When Sr2Pd3PtSn4 [P-4m2, no. 115] is calculated with r2SCAN, the main component Vzz of the EFG tensor at Sr is 0.77 ×10²¹ V/m², the asymmetry parameter of the electric field gradient at Sr is 0.73, the unsigned quadrupole coupling constant (QCC) of Sr is 5.64 MHz and the Sr NQR frequency ν_NQR (highest line) is 0.898 MHz.
We ran LDA on NiCuAl [Cmcm, no. 63] ((010)-plane biaxial strain: +2.4%) and found that its lowest Γ-point phonon frequency excluding acoustic modes (imaginary reported as negative) is 71.88 cm^-1.
We ran r2SCAN+rVV10 with HSE06 band edges on a cubic LaMg2(110)/rhombohedral RbNdSe2(10-14) stack (remark: this method failed a lab check: a barrier's change between two metals on one substrate; 4f levels left out) and found that its barrier height ΦBn is 0.258 eV and its barrier height ΦBp is 2.25 eV.
When CaFeO3 [P21/c] is calculated with r2SCAN+U, the number of electrons in occupied 3d states per Fe atom is 5.6, the normalized first moment of the occupied Fe 3d projected density of states about EF is -6.16 eV, the number of electrons in occupied 2p states per O atom is 5.1 and the normalized first moment of the occupied O 2p projected density of states about EF is -2.84 eV.
When a sheet of Ta3TeI7 [P63mc] (1 layer) is calculated with r2SCAN+D3(BJ)+SOC, the cleavage energy Ecl is 0.3 J/m^2.
We ran r2SCAN on MnCoPtAl [F-43m, no. 216] and found that its logarithmic volume derivative of the magnetic moment is 0.40 and its bulk modulus is 185 GPa.
When Na2InGaSe4 [P2/m] is calculated with r2SCAN, the volume per atom is 24 Å³ per atom.
We ran r2SCAN on Ti5Mo4Pd [P4/mmm] and found that its hyperbolic window width is 0.00 eV and its average interband ε₂ between 800 and 2500 nm is 52.
When Br_Se in ordered SrSe0.75S0.25 [P4/mmm, no. 123] (growth environment most conducive to this defect, lattice site 1c (0.5, 0.5, 0)) is calculated with r2SCAN+rVV10 with HSE06 band edges, the defect formation energy of the +1 charge state for EF at the valence band edge is -2.97 eV and the defect formation energy of the 0 charge state for EF at the valence band edge is 0.09 eV.
We ran r2SCAN on La3YAl2 [Pmc2_1, no. 26] and found that its volume per atom is 30 Å³ per atom.
We ran PBEsol on Ag2AlGaO4 [R-3m, no. 166] and found that its computed band gap is 1.0 eV.
We ran HSE06 on N_O in monoclinic La2SiO5 (4e site (0.29, 0.07, 0.37)) and found that its acceptor ionization energy (0/−1) is 1.99 eV and its (0/−1) thermodynamic transition level below the conduction band edge is 4.24 eV.
When CaScSb [I4/mmm, no. 139] is calculated with r2SCAN+rVV10, the absorption cross section per particle volume (C_abs/V) for a small sphere immersed in water, 400 to 700 nm is 9.8 μm²/μm³ and the absorption cross section per particle volume (C_abs/V) for a small sphere immersed in water, 700 to 1350 nm is 8.0 μm²/μm³.
We ran r2SCAN+U on Cu2Mn3Cr(PO4)6 [P1] and found that its enthalpy of formation is -2.1 eV/atom.
When YFe2Si2B [P4/mmm] is calculated with r2SCAN, the local magnetic moment on Y is 0.03 μB, the local magnetic moment on Fe is 1.70 μB, the local magnetic moment on Si is -0.06 μB and the local magnetic moment on B is -0.12 μB.
When RbCe2Se6 [Immm, no. 71] is calculated with r2SCAN+rVV10, the hull distance is 0.0 meV/atom, the cohesive energy Ec is 4.44 eV/atom and the density is 5.25 g/cm³.
When an InAs/In0.4375Al0.5625As0.75Sb0.25 heterostructure on a (001) AlSb substrate is calculated with HSE06 with spin–orbit coupling, the CBO (In0.4375Al0.5625As0.75Sb0.25 relative to InAs) is 0.729 eV, the VBO (InAs relative to In0.4375Al0.5625As0.75Sb0.25) is -0.0396 eV, the computed energy gap of InAs is 0.175 eV and the computed energy gap of In0.4375Al0.5625As0.75Sb0.25 is 0.865 eV.
We ran r2SCAN on La6Ti3O5Se9 [C2/m, no. 12] and found that its number of electrons in occupied 5d states per La atom is 1.4, its normalized first moment of the occupied La 5d projected density of states about EF is -3.84 eV, its number of electrons in occupied 4f states per La atom is 0.2, its normalized first moment of the occupied La 4f projected density of states about EF is -3.03 eV, its number of electrons in occupied 3d states per Ti atom is 2.3 and its normalized first moment of the occupied Ti 3d projected density of states about EF is -3.23 eV.
We ran r2SCAN+rVV10 on Ca2MgAs2 [Cmc2_1, no. 36] (calculated at 600 K) and found that its phonon thermal conductivity is 1.6 W/mK, its phonon thermal conductivity of the isotopically pure crystal is 1.7 W/mK, its κL at 100 nm grain size is 1.4 W/mK, its lattice component of thermal diffusivity is 1.0 mm²/s, its CV/V is 1.63 MJ/(m³ K) and its anharmonic phonon linewidth as a percentage of phonon frequency (weighted by heat capacity) is 3.2.
When Y3Zr2N4 [P-3m1, no. 164] is calculated with r2SCAN, the volume per atom is 15 Å³ per atom.
When Rb2Y2NpS6 [C2/m] is calculated with r2SCAN+rVV10, the effective mass of electrons is 4.50 m0.
When VTe3 [P2_1/m, no. 11] is calculated with MS-PBEl (remark: doubtful: it includes the strain energy of another functional's geometry), the enthalpy of formation is -0.2 eV/atom.
We ran r2SCAN+rVV10 shifted to the HSE06 gap on C14H10O2N2Cl2 [P-1] and found that its n (λ = 589 nm, E at 52° to a) is 1.56, its n (λ = 589 nm, E at 38° to a) is 2.01 and its index of refraction at 589 nm for light polarized 37° from the c-axis is 2.03.
When Na2TaNbO6 [Imm2, no. 44] is calculated with MACE-MPA-0 (machine-learned potential), the enthalpy of formation is -2.7 eV/atom.
We ran AM05 on Magnéli phase V4O7 and found that its V spin moment is 0.41 μB.
We ran HSE06 on Gd2YH3O3 [Imm2] and found that its computed min. direct gap is 4.76 eV and its computed band gap in the presence of spin-orbit coupling is 4.70 eV.
We ran r2SCAN+U, of the electrons alone, at long wavelengths on K3Li2Cu3Ti4O12 [C2/m, no. 12] and found that its double refraction is 0.221 and its optical index n is 2.217.
When V_Ga in Sr3Ga3SbSi2O14 [P321, no. 150] (in the growth limit that most favours this defect) is calculated with r2SCAN with HSE06 band edges, the defect formation energy of the +3 charge state for EF at the valence band edge is 1.55 eV, the defect formation energy of the +2 charge state for EF at the valence band edge is 2.36 eV, the defect formation energy of the +1 charge state for EF at the valence band edge is 3.85 eV, the defect formation energy of the 0 charge state for EF at the valence band edge is 6.46 eV, the defect formation energy of the -1 charge state for EF at the valence band edge is 8.56 eV and the defect formation energy of the -2 charge state for EF at the valence band edge is 10.36 eV.
When a (110)-oriented B2 PtAl surface (8.6 Å thick layer) is calculated with PBEsol, the electronic DOS in a window of about ±0.2 eV centered on the Fermi energy is 0.396 states/eV per atom.
When Ca5Pd2Sn [I4/mcm, no. 140] is calculated with r2SCAN, the number of electrons in occupied 4d states per Pd atom is 9.7, the normalized first moment of the occupied Pd 4d projected density of states about EF is -3.02 eV, the number of electrons in occupied 5s states per Sn atom is 1.8, the normalized first moment of the occupied Sn 5s projected density of states about EF is -7.23 eV, the number of electrons in occupied 5p states per Sn atom is 4.3 and the normalized first moment of the occupied Sn 5p projected density of states about EF is -1.71 eV.
We ran HSE06 on V_Rh in delafossite CuRhO2 [R-3m, no. 166] (remark: further charges may be stable) and found that its acceptor ionization energy (0/−1) is 0.87 eV, its (0/−1) thermodynamic transition level below the conduction band edge is 1.39 eV, its (−1/−2) thermodynamic transition level above the valence band edge is 1.19 eV, its (−1/−2) thermodynamic transition level below the conduction band edge is 1.06 eV, its (−2/−3) thermodynamic transition level above the valence band edge is 1.56 eV and its (−2/−3) thermodynamic transition level below the conduction band edge is 0.69 eV.
When Cs3RbOCl2 [Immm, no. 71] is calculated with r2SCAN+rVV10, the shortest Rb–O bond length is 2.70 Å, the shortest Cs–O bond length is 2.75 Å and the shortest Cs–Cl bond length is 3.56 Å.